Within DFT-r2SCAN, CaRuO4 [I41/amd] is found to have a C_V at 50 K of 27.0 J/(mol K), a C_V at 100 K of 65.4 J/(mol K), a C_V at 200 K of 101.4 J/(mol K), a C_V at 298 K of 117.6 J/(mol K), a C_V at 600 K of 138.6 J/(mol K) and a C_V at 1000 K of 145.2 J/(mol K).
Within DFT-r2SCAN, Mg2HgS3 [Fdd2] is found to have a C_V at 50 K of 38.4 J/(mol K), a C_V at 100 K of 76.2 J/(mol K), a C_V at 200 K of 119.4 J/(mol K), a C_V at 298 K of 134.4 J/(mol K), a C_V at 600 K of 145.8 J/(mol K) and a C_V at 1000 K of 148.2 J/(mol K).
Mo2Co21B6 [Fm-3m] was studied in DFT-r2SCAN, where its C_V at 50 K equals 70 J/(mol K), its C_V at 100 K equals 276 J/(mol K), its C_V at 200 K equals 510 J/(mol K), its C_V at 298 K equals 606 J/(mol K), its C_V at 600 K equals 690 J/(mol K) and its C_V at 1000 K equals 710 J/(mol K).
BiMgCo3O8 [R-3m] was studied in r2SCAN+U, where its C_V at 50 K equals 21 J/(mol K), its C_V at 100 K equals 61 J/(mol K), its C_V at 200 K equals 161 J/(mol K), its C_V at 298 K equals 226 J/(mol K), its C_V at 600 K equals 294 J/(mol K) and its C_V at 1000 K equals 313 J/(mol K).
La2SiO4Se [Pbcm] was studied in DFT-r2SCAN, where its C_V at 50 K equals 37.6 J/(mol K), its C_V at 100 K equals 80.0 J/(mol K), its C_V at 200 K equals 128.0 J/(mol K), its C_V at 298 K equals 152.8 J/(mol K), its C_V at 600 K equals 183.2 J/(mol K) and its C_V at 1000 K equals 192.8 J/(mol K).
Ag2NiCr2Se6 [C2/m] was studied in DFT-r2SCAN, where its C_V at 50 K equals 101 J/(mol K), its C_V at 100 K equals 188 J/(mol K), its C_V at 200 K equals 245 J/(mol K), its C_V at 298 K equals 261 J/(mol K), its C_V at 600 K equals 271 J/(mol K) and its C_V at 1000 K equals 273 J/(mol K).
Ca2TiSnSi2O10 [P-1] was studied in DFT-r2SCAN, where its C_V at 50 K equals 34 J/(mol K), its C_V at 100 K equals 104 J/(mol K), its C_V at 200 K equals 214 J/(mol K), its C_V at 298 K equals 278 J/(mol K), its C_V at 600 K equals 357 J/(mol K) and its C_V at 1000 K equals 382 J/(mol K).
Within r2SCAN+U, MgGaMoO4 [Imma] is found to have a C_V at 50 K of 10.5 J/(mol K), a C_V at 100 K of 41.3 J/(mol K), a C_V at 200 K of 97.3 J/(mol K), a C_V at 298 K of 129.5 J/(mol K), a C_V at 600 K of 161.0 J/(mol K) and a C_V at 1000 K of 169.4 J/(mol K).
ilmenite-type MgMnO3 was studied in r2SCAN+U, where its C_V at 50 K equals 4.0 J/(mol K), its C_V at 100 K equals 21.5 J/(mol K), its C_V at 200 K equals 62.5 J/(mol K), its C_V at 298 K equals 87.5 J/(mol K), its C_V at 600 K equals 113.0 J/(mol K) and its C_V at 1000 K equals 120.5 J/(mol K).
Within r2SCAN+rVV10, C10H6Cl6N2Zn [P-4b2] is found to have a C_V at 50 K of 85 J/(mol K), a C_V at 100 K of 162 J/(mol K), a C_V at 200 K of 252 J/(mol K), a C_V at 298 K of 315 J/(mol K), a C_V at 600 K of 447 J/(mol K) and a C_V at 1000 K of 528 J/(mol K).
SrMg14VO16 [Pmmm] was studied in r2SCAN+U, where its C_V at 50 K equals 32 J/(mol K), its C_V at 100 K equals 182 J/(mol K), its C_V at 200 K equals 474 J/(mol K), its C_V at 298 K equals 614 J/(mol K), its C_V at 600 K equals 746 J/(mol K) and its C_V at 1000 K equals 778 J/(mol K).
Within r2SCAN+rVV10, CmTeCl [P4/nmm] is found to have a C_V at 50 K of 1.37 k_B per atom, a C_V at 100 K of 2.29 k_B per atom, a C_V at 200 K of 2.78 k_B per atom, a C_V at 298 K of 2.90 k_B per atom, a C_V at 600 K of 2.97 k_B per atom and a C_V at 1000 K of 2.99 k_B per atom.
KCaVO4 [Cmcm] was studied in DFT-r2SCAN, where its C_V at 50 K equals 25.9 J/(mol K), its C_V at 100 K equals 68.6 J/(mol K), its C_V at 200 K equals 114.1 J/(mol K), its C_V at 298 K equals 135.8 J/(mol K), its C_V at 600 K equals 161.0 J/(mol K) and its C_V at 1000 K equals 169.4 J/(mol K).
KH3F4 [R-3c] was studied in DFT-r2SCAN, where its C_V at 50 K equals 47.2 J/(mol K), its C_V at 100 K equals 82.4 J/(mol K), its C_V at 200 K equals 110.4 J/(mol K), its C_V at 298 K equals 126.4 J/(mol K), its C_V at 600 K equals 156.0 J/(mol K) and its C_V at 1000 K equals 172.8 J/(mol K).
Within DFT-r2SCAN, La2HfO5 [C2/c] is found to have a C_V at 50 K of 34.4 J/(mol K), a C_V at 100 K of 80.8 J/(mol K), a C_V at 200 K of 138.4 J/(mol K), a C_V at 298 K of 164.8 J/(mol K), a C_V at 600 K of 189.6 J/(mol K) and a C_V at 1000 K of 196.0 J/(mol K).
Within DFT-r2SCAN, scandium sesquisulfide (Sc2S3) [Fddd] is found to have a C_V at 50 K of 17.0 J/(mol K), a C_V at 100 K of 57.0 J/(mol K), a C_V at 200 K of 98.5 J/(mol K), a C_V at 298 K of 111.5 J/(mol K), a C_V at 600 K of 121.5 J/(mol K) and a C_V at 1000 K of 123.5 J/(mol K).
lithium ditungstate (Li2W2O7) [P-1] was studied in DFT-r2SCAN, where its C_V at 50 K equals 30 J/(mol K), its C_V at 100 K equals 78 J/(mol K), its C_V at 200 K equals 155 J/(mol K), its C_V at 298 K equals 198 J/(mol K), its C_V at 600 K equals 248 J/(mol K) and its C_V at 1000 K equals 264 J/(mol K).
Within DFT-r2SCAN, Sr2H3I [P-3m1] is found to have a C_V at 50 K of 43.2 J/(mol K), a C_V at 100 K of 64.8 J/(mol K), a C_V at 200 K of 83.4 J/(mol K), a C_V at 298 K of 100.2 J/(mol K), a C_V at 600 K of 130.2 J/(mol K) and a C_V at 1000 K of 141.6 J/(mol K).
Within DFT-r2SCAN, V3Sn [Pm-3n] is found to have a C_V at 50 K of 17.2 J/(mol K), a C_V at 100 K of 53.6 J/(mol K), a C_V at 200 K of 84.0 J/(mol K), a C_V at 298 K of 92.0 J/(mol K), a C_V at 600 K of 98.0 J/(mol K) and a C_V at 1000 K of 99.2 J/(mol K).
MnInCrSe3 [Cmcm] was studied in DFT-r2SCAN, where its C_V at 50 K equals 61.8 J/(mol K), its C_V at 100 K equals 108.6 J/(mol K), its C_V at 200 K equals 136.2 J/(mol K), its C_V at 298 K equals 143.4 J/(mol K), its C_V at 600 K equals 148.2 J/(mol K) and its C_V at 1000 K equals 148.8 J/(mol K).
half-Heusler YNiSb was studied in DFT-r2SCAN, where its C_V at 50 K equals 21.6 J/(mol K), its C_V at 100 K equals 51.0 J/(mol K), its C_V at 200 K equals 67.5 J/(mol K), its C_V at 298 K equals 71.4 J/(mol K), its C_V at 600 K equals 74.1 J/(mol K) and its C_V at 1000 K equals 74.4 J/(mol K).
PdTiO4 [Cmmm] was studied in DFT-r2SCAN, where its C_V at 50 K equals 9.6 J/(mol K), its C_V at 100 K equals 36.6 J/(mol K), its C_V at 200 K equals 82.8 J/(mol K), its C_V at 298 K equals 109.2 J/(mol K), its C_V at 600 K equals 136.8 J/(mol K) and its C_V at 1000 K equals 144.6 J/(mol K).
Within DFT-r2SCAN, CaAg2P4O12 [P4/nbm] is found to have a C_V at 50 K of 68 J/(mol K), a C_V at 100 K of 148 J/(mol K), a C_V at 200 K of 253 J/(mol K), a C_V at 298 K of 315 J/(mol K), a C_V at 600 K of 408 J/(mol K) and a C_V at 1000 K of 446 J/(mol K).
Within r2SCAN+rVV10, manganese phosphorus trisulfide (MnPS3) [C2/m] is found to have a C_V at 50 K of 24.0 J/(mol K), a C_V at 100 K of 58.5 J/(mol K), a C_V at 200 K of 92.5 J/(mol K), a C_V at 298 K of 106.5 J/(mol K), a C_V at 600 K of 119.5 J/(mol K) and a C_V at 1000 K of 122.5 J/(mol K).